Computed values

SmHoCl3 [C2/m]; r2SCAN+rVV10 (remark: 4f levels left out); energy above the hull (EAH) 1 meV/atom; density 5.39 g/cm^3
AsOF [P2_1/c]; DD-r2SCANH; calculated minimum vertical band gap 6.598 eV
boron oxyfluoride [Cm]; r2SCAN+rVV10; average QTAIM atomic volume of B 1.5 Å^3; average QTAIM atomic volume of O 16.9 Å^3; average QTAIM atomic volume of F 14.5 Å^3
YWN3 [Pna2_1], (100) surface; r²SCAN; surface energy 1.3 J m-2
LaMgIn2Al [I-4m2]; r²SCAN; imaginary dielectric function ε2 (interband only) at 3 eV 17; imaginary dielectric function ε2 (interband only) at 5 eV 5.4
NaBa3SbO6 [R-3c], calculated at 600 K; r²SCAN; median free path of the heat carriers 19 nm; median speed of heat-carrying phonons 2.5 km/s; median relaxation time of heat-carrying phonons 7.1 ps
Ti5Mn4Au [P4/mmm]; r²SCAN; total spin magnetic moment with spin-orbit coupling 2.17 μB per formula unit
In2VBr4 [Pbam]; r2SCAN+U+rVV10; hole effective mass along the b axis 0.59 m₀; mh* along c 0.77 m₀; effective hole mass parallel to a 0.98 m₀